Tl2ThTe3 (C2/m) | HSE06, with r2SCAN's spin-orbit correction | computed band gap E<sub>g</sub> in the photovoltaic cell 1.56 eV